Computed values

Formula; Space group; System; Theory; Result
La₃Rh₂PtSn₃ intermetallic; P6̄2m; (101̄0) facet, 6.5 Å thick; PBEsol+DMFT; coefficient of the T-linear term in the electronic heat capacity 17.064 mJ/(mol K²)
Ca₂AuZn₃ intermetallic; Fmmm; -; r²SCAN; "E_hull 31 meV per atom; E_coh 2.46 eV atom⁻¹; total density of states (TDOS) at EF 0.46 per eV per atom; Sommerfeld constant without mass enhancement 6.48 mJ/(mol K²); ρ_calc 6.03 g/cm^3; energy of formation including the spin-orbit interaction -0.466 eV atom⁻¹"